Compound & Symmetry & Functional & Bulk modulus [GPa] \\
\hline
monoclinic Ag5Co2F12 & No. 12 & r2SCAN+U & 54 \\
K2SrVB5O12 & P21 & DFT-r2SCAN & 51 \\